DFT results

sX-LDA predicts that the Rb2ZrCl2I4(001) surface (space group C2/m) (19.2 Å thick film) (remark: doubtful: it includes the strain energy of another functional's geometry) has a surface energy γ of 0.1 J/m2.

r²SCAN+rVV10 predicts that the BaMn2Bi2(105) surface (space group I4/mmm) has a surface energy γ of 0.6 J/m2.

DFT (r2SCAN) predicts that the L10 TiIr(100) surface (outermost layer a half-occupied layer of Ir, subsurface Ti) has a surface energy γ of 2.7 J/m2.

DFT-PBEsol predicts that the titanium orthosilicate(10-10) surface (space group P63mc) (4.8 Å thick film) has a surface energy γ of 1.3 J/m2.

DFT (r2SCAN) predicts that the (010) surface of CsMgZnBiSe (space group C2221) has a surface energy γ of 0.2 J/m2.

DFT (r2SCAN) gives the Cu6AgAu5(001) surface (space group C2/m) a surface energy γ of 1.1 J/m2.

r²SCAN+rVV10 gives the sulvanite-type copper tantalum telluride(110) surface a surface energy γ of 0.7 J/m2.

SG4 predicts that the BaSr5O6(010) surface (space group C2/m) (5.5 Å thick film) (remark: doubtful: it includes the strain energy of another functional's geometry) has a surface energy γ of 1.4 J/m2.

r²SCAN+rVV10 gives the AgCdGaTe3(010) surface (space group Cc) a surface energy γ of 0.4 J/m2.

DFT (r2SCAN) predicts that the 24R-silicon carbide(11-23) surface (remark: may be polar) has a surface energy γ of 3.4 J/m2. Measurements on SiC (phase not stated) find a mean surface energy of 2.8 J/m² (ceramic).

DFT (r2SCAN) gives the Pd2ZnSi(10-1) surface (space group P21) a surface energy γ of 1.3 J/m2.

DFT (r2SCAN) predicts that the barium zincate(02-21) surface (space group P3121) has a surface energy γ of 0.9 J/m2.